Simulation summary

(110) Y3Pd5 surface (Cmcm), top layer Pd, then Pd and 2 Y by r2SCAN -> E_surf 1.38 J/m²
(111) MnSi surface (P4/mmm) by r2SCAN -> E_surf 1.33 J/m²
(101) D1a MoNi4 surface, without spin polarization by r2SCAN -> E_surf 2.97 J/m²
Gd(NO3)(OH)2 (P21), (100) surface, ending in 2 O over H by r2SCAN+rVV10 -> E_surf 0.50 J/m²
(112) V3Mn20C6 surface (I4/mmm) by r2SCAN -> E_surf 2.02 J/m²
(010) ScNbO4 surface (Cmcm) by r2SCAN -> E_surf 0.67 J/m²
(113) Cr2GeN surface (Cmcm) by r2SCAN -> E_surf 1.28 J/m²
(100) In3Ga2PSb4 surface (Imm2), 8.8 Å thick film by PBEsol -> E_surf 0.43 J/m²
(001) Ag2CdSiTeSe3 surface (Cm) by r2SCAN+rVV10 (remark: may be polar) -> E_surf 0.88 J/m²
(30-32) La3PdGa3Si2 surface (P-62m) by r2SCAN -> E_surf 1.10 J/m²
(100) AgIr3O8 surface (Immm) by r2SCAN -> E_surf 0.94 J/m²
(100) Mn3B4 surface (Immm), 4.4 Å thick film by HSE03 (remark: doubtful: it includes the strain energy of another functional's geometry) -> E_surf 2.60 J/m²
(101) α-Pt2Si surface by r2SCAN -> E_surf 1.41 J/m²
(110) Ca5Ag2Ga surface (I4/mcm), top layer half a layer of Ca4Ag2, then Ag by r2SCAN -> E_surf 0.78 J/m²
(116) VNi5Cu2 surface (I4/mmm), without spin polarization by RPBE -> E_surf 1.78 J/m²
(010) Tm2SnS5 surface (Imm2) by r2SCAN (remark: may be polar) -> E_surf 1.17 J/m²
Zr2AlSi2 (Immm), (031) surface by r2SCAN -> E_surf 1.60 J/m²
(221) Ti3InO surface (Pm-3m) by r2SCAN -> E_surf 1.60 J/m²
(10-10) ZrPt3Al2 surface (P6_3/mmc), top layer half a layer of ZrPt, then PtAl by r2SCAN -> E_surf 2.06 J/m²
(10-10) Nb3Mn3ZnSi2 surface (P-62m) by r2SCAN -> E_surf 2.24 J/m²
(021) TlNbSe3 surface (Cmc2_1) by r2SCAN+rVV10 -> E_surf 0.32 J/m²
(001) TmNiSi2 surface (Cmcm), top layer TmNiSi2, then TmNiSi2 by r2SCAN -> E_surf 1.52 J/m²
(112) Fe4CoB3 surface (I4/mcm) by PBEsol -> E_surf 3.00 J/m²
(100) CoSn2 surface (I4/mcm), 12.6 Å thick film by LDA -> E_surf 1.04 J/m²
(102) WO3 surface (P2_1/c), top layer O, then O and W by r2SCAN -> E_surf 0.53 J/m²
W3MoC4 (P-6m2), (11-20) surface, 4.3 Å film by PET-OMAD-S (machine-learned potential) -> E_surf 3.92 J/m²
Na2InBi5 (I4/mmm), (301) surface by r2SCAN+rVV10 -> E_surf 0.44 J/m²
(001) Cs8CrAs14O4 surface (C2), without spin polarization by r2SCAN+rVV10 -> E_surf 0.20 J/m²
Y2RuZn (P4/mmm), (100) surface, ending in half a plane of Y over RuZn by r2SCAN -> E_surf 1.66 J/m²
(10-11) Ca2PF surface (R-3m) by r2SCAN (remark: perhaps lowered by a distortion) -> E_surf 0.22 J/m²
(111) Ag3Au5 surface (Cmmm) by r2SCAN -> E_surf 1.02 J/m²
Zn3Ga2Se6 (C2), (001) surface by r2SCAN -> E_surf 0.49 J/m²